| formula | method | remark | result |
|---|---|---|---|
| film of Ti$_6$Ge$_5$(010) on WP$_2$(010) | r²SCAN+rVV10 | - | work of separation 2.64 J/m2; shortest nearest-neighbor distance across the interface 2.20 Å; contact potential -1.15 eV |
| film of CaMg$_2$N$_2$(0001) on Sr$_3$V$_2$O$_8$(0001) | r²SCAN+rVV10 | - | work of separation 0.822 J/m2; shortest nearest-neighbor distance across the interface 2.10 Å; interface dipole 2.27 eV |
| film of BiOBr(001) on Sr$_2$Ta$_2$O$_7$(010) | r²SCAN+rVV10 | - | work of separation 0.360 J/m2; shortest nearest-neighbor distance across the interface 3.21 Å; interface dipole -0.144 eV |
| film of tetragonal MoO$_2$(100) on hexagonal GaN(10$\bar{1}$0) | r²SCAN+rVV10 | this method failed a lab check: work of separation | work of separation 0.810 J/m2 |
| film of TiAl(101) on Ti(0001), fit 2 | r²SCAN+rVV10 | - | work of separation 4.41 J/m2; shortest nearest-neighbor distance across the interface 2.83 Å; contact potential -0.270 eV |
| film of Cu$_3$TaS$_4$(110) on Cu$_2$CdSnTe$_4$(101) | r²SCAN+rVV10 | - | work of separation 0.73 J/m2; shortest nearest-neighbor distance across the interface 2.43 Å; interface dipole 0.24 eV |
| film of PdTe(10$\bar{1}$0) on ZnTe(100) | r²SCAN+rVV10 | this method failed a lab check: work of separation | work of separation 0.819 J/m2 |
| film of TiN(100) on Ba$_2$ZnAs$_2$(010) | r²SCAN+rVV10 | this method failed a lab check: work of separation | work of separation 0.685 J/m2 |
| film of Rb$_2$S$_3$(010) on ferroelectric orthorhombic HfO$_2$(110) | r²SCAN+rVV10 | - | work of separation 0.87 J/m2; shortest nearest-neighbor distance across the interface 2.57 Å; interface dipole -2.03 eV |
| P63mc BeO(11-20) on P-62m CaAgAs(10-10) | r²SCAN+rVV10 | - | work of separation 0.563 J/m2; shortest nearest-neighbor distance across the interface 2.38 Å; interface dipole -0.211 eV |
| film of PdCoO$_2$(0001) on YScO$_3$(110) | r²SCAN+rVV10 | this method failed a lab check: work of separation | work of separation 1.95 J/m2 |
| film of Sr$_3$V$_2$O$_8$(01$\bar{1}$2) on t-HfO$_2$(001) | r²SCAN+rVV10 | - | work of separation 1.09 J/m2; shortest nearest-neighbor distance across the interface 2.13 Å; interface dipole -2.19 eV |
| P-6m2 ZrTe(10-10) on Pmmn Ag3Sn(001) | r²SCAN+rVV10 | - | work of separation 0.57 J/m2; shortest nearest-neighbor distance across the interface 2.82 Å; contact potential 0.21 eV |
| film of WB$_2$(0001) on InGaN$_2$(100) [wurtzite (11-20)] | r²SCAN+rVV10 | this method failed a lab check: work of separation | work of separation 3.74 J/m2 |
| P42/mnm TaO2(110) on Fm-3m TiN(100), fit 2 | r²SCAN+rVV10 | - | work of separation 0.732 J/m2; shortest nearest-neighbor distance across the interface 2.09 Å; contact potential 0.850 eV |
| film of TaN(10$\bar{1}$0) (P$\bar{6}$m2) on Bi$_2$O$_3$(010) | r²SCAN+rVV10 | this method failed a lab check: work of separation | work of separation 0.791 J/m2 |
| film of body-centered cubic W(110) on CaF$_2$(111), fit 3 | r²SCAN+rVV10 | this method failed a lab check: work of separation | work of separation 0.545 J/m2 |
| film of TaC(100) on PtCoO$_2$(11$\bar{2}$0) | r²SCAN+rVV10 | - | work of separation 2.32 J/m2; shortest nearest-neighbor distance across the interface 2.13 Å; contact potential -1.21 eV |
| film of TbMg(100) on ZrSi(010) | r²SCAN+rVV10 | - | work of separation 2.38 J/m2; shortest nearest-neighbor distance across the interface 3.01 Å; contact potential -1.67 eV |
| film of Na$_2$Te(111) on SrCaSi(100) | r²SCAN+rVV10 | - | work of separation 0.891 J/m2; shortest nearest-neighbor distance across the interface 3.03 Å; interface dipole -0.198 eV |
| matlockite-structured LaOBr(001) covered by Ti(0001) | r²SCAN+rVV10 | this method failed a lab check: a work of adhesion's change between two substrates | work of separation 0.81 J/m2; W$_{ad}$ (capped at 2γ_metal) 0.81 J/m2; contact angle 132 deg |
| film of NiMnSb(111) on hexagonal BN(0001) | r²SCAN+rVV10 | this method failed a lab check: work of separation | work of separation 0.40 J/m2 |
| film of Ag$_2$ZnSnS$_4$(110) on Cu$_2$CdSiS$_4$(010) | r²SCAN+rVV10 | - | work of separation 0.467 J/m2; shortest nearest-neighbor distance across the interface 2.27 Å; interface dipole 0.253 eV |
| film of In$_4$Te$_3$(010) on FeSi(110) | r²SCAN+rVV10 | - | work of separation 1.14 J/m2; shortest nearest-neighbor distance across the interface 2.54 Å; interface dipole -0.89 eV |